DFT results

Formula; Space group; System; experimental value; Functional; Result
tetragonal La9In2Al; P4/mmm; -; -; r2SCAN meta-GGA; "energy above hull 17 meV/atom; cohesive energy 3.98 eV/atom; states at Fermi level 1.30 per eV per atom; unenhanced Sommerfeld coefficient 36.7 mJ/(mol K²); density 6.48 g/cm³"
orthorhombic Ag3SnCl8; C222; -; -; r2SCAN+rVV10; "energy above hull 13 meV/atom; cohesive energy 2.83 eV/atom; states at Fermi level 0.43 per eV per atom; unenhanced Sommerfeld coefficient 12.1 mJ/(mol K²); density 4.08 g/cm³; formation energy with spin-orbit coupling -0.869 eV/atom"
orthorhombic V12MoAl3; Pmmm; -; -; r2SCAN meta-GGA; "energy above hull 90 meV/atom; cohesive energy 4.67 eV/atom; states at Fermi level 1.17 per eV per atom; unenhanced Sommerfeld coefficient 44.2 mJ/(mol K²); density 5.96 g/cm³"
hexagonal CrFeIr; P-6m2; -; -; r2SCAN meta-GGA; "energy above hull 88 meV/atom; cohesive energy 5.19 eV/atom; states at Fermi level 0.49 per eV per atom; unenhanced Sommerfeld coefficient 3.51 mJ/(mol K²); density 12.75 g/cm³; formation energy with spin-orbit coupling -0.099 eV/atom"
L12 Ni3Ge; -; -0.8% uniaxial strain along [111]; -; PBEsol+DMFT; electronic heat capacity coefficient γ 7.756 mJ/(mol K²)
tetragonal ordered Hf0.5Zr0.5IrCoIn; P-4m2; -2.4% biaxial strain in the (001) plane, other dimensions held; -; PBEsol+DMFT; electronic heat capacity coefficient γ 19.992 mJ/(mol K²)
orthorhombic CuP2; Pna21; -; CuP2 (CuP2 type, P21/c): density 4.2 g/cm³ (298 K); r2SCAN meta-GGA; "energy above hull 92 meV/atom; cohesive energy 3.63 eV/atom; states at Fermi level 0.34 per eV per atom; unenhanced Sommerfeld coefficient 2.43 mJ/(mol K²); density 3.91 g/cm³"
tetragonal LaAg4Cd7; I41/a; element: La; -; a learned potential, harmonic, at constant volume, without any electrons' part, on a structure that the potential relaxed and DFT didn't; harmonic heat capacity at 298 K by a learned potential 293 J/(mol K)
Cu2Zn6Al; C2/m; -; -; r2SCAN meta-GGA; "energy above hull 53 meV/atom; cohesive energy 2.29 eV/atom; states at Fermi level 0.23 per eV per atom; unenhanced Sommerfeld coefficient 4.86 mJ/(mol K²); density 7.24 g/cm³"
rhombohedral Mg2PdSi; R3m; -; -; r2SCAN meta-GGA; "energy above hull 51 meV/atom; cohesive energy 3.48 eV/atom; states at Fermi level 0.26 per eV per atom; unenhanced Sommerfeld coefficient 2.48 mJ/(mol K²); density 4.31 g/cm³"
triclinic Al2TiO5; P-1; -; Al2TiO5 (Cmcm): standard entropy 109.62 J/(mol K) (298 K); a learned potential, harmonic, on a structure that the potential relaxed and DFT didn't; "ratio of the lowest phonon gap's upper edge to its lower (1 if there is no gap) by a learned potential 1; zero-point energy by a learned potential 87.0 meV per atom; vibrational entropy at 298 K by a learned potential 102.4 J/(mol K)"
Y2Pt4Al3Si; P-4m2; -; -; r2SCAN meta-GGA; "energy above hull 28 meV/atom; cohesive energy 5.84 eV/atom; states at Fermi level 0.33 per eV per atom; unenhanced Sommerfeld coefficient 7.7 mJ/(mol K²); density 9.92 g/cm³; formation energy with spin-orbit coupling -1.184 eV/atom"
C14H14MnN2O5S2; C2/c; -; -; r2SCAN+rVV10; "vibrational entropy (50 K) 53 J/(mol K); vibrational entropy (100 K) 144 J/(mol K); vibrational entropy (200 K) 304 J/(mol K); vibrational entropy (298 K) 437 J/(mol K); vibrational entropy (600 K) 790 J/(mol K); vibrational entropy (1000 K) 1144 J/(mol K)"
PtInGe; C2/m; -; -; r2SCAN meta-GGA; "energy above hull 41 meV/atom; cohesive energy 4.42 eV/atom; states at Fermi level 0.32 per eV per atom; unenhanced Sommerfeld coefficient 2.28 mJ/(mol K²); density 11.16 g/cm³; formation energy with spin-orbit coupling -0.417 eV/atom"
tetragonal HfPd2Si2; I4/mmm; -; -; r2SCAN meta-GGA; "energy above hull 81 meV/atom; cohesive energy 5.49 eV/atom; states at Fermi level 0.42 per eV per atom; unenhanced Sommerfeld coefficient 5.00 mJ/(mol K²); density 9.52 g/cm³; formation energy with spin-orbit coupling -0.706 eV/atom"
orthorhombic BiCu2O2(AsO4); Pnma; -; -; r2SCAN meta-GGA; "isochoric heat capacity (50 K) 39 J/(mol K); isochoric heat capacity (100 K) 90 J/(mol K); isochoric heat capacity (200 K) 156 J/(mol K); isochoric heat capacity (298 K) 192 J/(mol K); isochoric heat capacity (600 K) 231 J/(mol K); isochoric heat capacity (1000 K) 242 J/(mol K)"
Ca6SbSe4; Cmcm; -; -; r2SCAN+rVV10; "energy above hull 52 meV/atom; cohesive energy 4.38 eV/atom; states at Fermi level 0.04 per eV per atom; unenhanced Sommerfeld coefficient 0.9 mJ/(mol K²); density 3.67 g/cm³; formation energy with spin-orbit coupling -1.937 eV/atom"
monoclinic As2P; C2/m; -; -; r2SCAN+rVV10; "vibrational entropy (50 K) 13.2 J/(mol K); vibrational entropy (100 K) 34.2 J/(mol K); vibrational entropy (200 K) 69.6 J/(mol K); vibrational entropy (298 K) 95.4 J/(mol K); vibrational entropy (600 K) 144.9 J/(mol K); vibrational entropy (1000 K) 182.7 J/(mol K)"
tetragonal SrCrNiAs2; I-4m2; -; -; r2SCAN meta-GGA; "energy above hull 0.0 meV/atom; cohesive energy 3.87 eV/atom; states at Fermi level 0.24 per eV per atom; unenhanced Sommerfeld coefficient 2.90 mJ/(mol K²); density 5.89 g/cm³"
cubic CrRh2Zn; Fm-3m; -; -; r2SCAN meta-GGA; "energy above hull 0.0 meV/atom; cohesive energy 4.28 eV/atom; states at Fermi level 0.37 per eV per atom; unenhanced Sommerfeld coefficient 3.44 mJ/(mol K²); density 10.02 g/cm³"
tetragonal LaSc4; I4/m; -; -; r2SCAN meta-GGA; "energy above hull 117 meV/atom; cohesive energy 3.89 eV/atom; states at Fermi level 1.52 per eV per atom; unenhanced Sommerfeld coefficient 17.90 mJ/(mol K²); density 3.91 g/cm³"
orthorhombic ordered Sr0.5Ca1.5RhAgN; Fmmm; -; -; PBEsol+DMFT; electronic heat capacity coefficient γ 3.955 mJ/(mol K²)
monoclinic LaCu2As2O4Se2; C2/m; -; -; r2SCAN meta-GGA; "energy above hull 87 meV/atom; cohesive energy 4.50 eV/atom; states at Fermi level 0.24 per eV per atom; unenhanced Sommerfeld coefficient 6.2 mJ/(mol K²); density 5.38 g/cm³"
tetragonal PaNiC2; P4/nmm; -; -; r2SCAN, quasi-harmonic to first order, at constant pressure, with the electrons' part, if any; heat capacity at constant pressure at 300 K by r2SCAN 80.4 J/(mol K)